Simulation summary

| Compound | Space group | Case | Functional | Remark | Result |
|---|---|---|---|---|---|
| 3R-tungsten disulphide | R3m | - | r2SCAN+rVV10 | - | electron effective mass 0.59 electron masses |
| Ni2ZrTi | C2/m | at 5 GPa | EAM (force field) | doubtful: it relaxed to a cell whose proportions differ from the given one's by over 8% | volume 14.4 Å³ per atom |
| RbPBr6 | C2/m | (001)-plane biaxial strain: +3%, cell clamped out of plane | LDA | - | lowest optical phonon at the zone centre (negative if imaginary) 19.19 cm⁻¹ |
| Sc2Ti5Ge2N10 | P-3m1 | - | r2SCAN+rVV10 | - | width of the clear window above the lowest plasmon 0.00 eV; width of the hyperbolic range of photon energy 0.05 eV; chroma C* 22; lightness L* 46; redness a* -11; yellowness b* -19 |
| P42/mnm RuO2(110) on P4/nmm SnO(001) | - | - | r2SCAN+rVV10 | this method failed a lab check: work of separation | work of separation 1.28 J/m² |
| NiSc2N2 | I4/mmm | - | r²SCAN | - | interband ε2 (0.5 eV) 38; interband ε2 (0.75 eV) 43; interband ε2 (1 eV) 25; interband ε2 (1.25 eV) 11; interband ε2 (1.5 eV) 8.1; interband ε2 (2 eV) 6.0 |
| Ta2Co | I4/mcm | -3% biaxial strain in the (001) plane, other dimensions held | r²SCAN | - | mean distance to the nearest neighbour 2.520 Å; shortest distance from Co to its first shell of neighbours 2.483 Å; longest distance from Co to its first shell of neighbours 2.538 Å |
| Fm-3m Al(100) on I41/a BaWO4(001) | - | - | r2SCAN+rVV10 | - | shortest distance across 1.99 Å; interface dipole 1.71 eV |
| LaY3B24 | Pmmm | - | r²SCAN | - | mean Bader basin volume (La) 19.3 Å³; mean Bader basin volume (Y) 15.2 Å³; mean Bader basin volume (B) 8.8 Å³ |
| Mg4Ag2In5 | P2/m | - | r²SCAN | - | reflectance (450 nm) 82 %; reflectance (550 nm) 84 %; reflectance (633 nm) 86 %; reflectance (650 nm) 86 % |
| MgMnO3 | R-3 | - | r2SCAN+U and HSE06 | - | static dielectric constant 11.9 |
| film of Ru3Fe on a-SiO2 | - | - | r2SCAN with HSE06 band edges | a learned potential made the glass; doubtful | hole barrier 4.706 eV |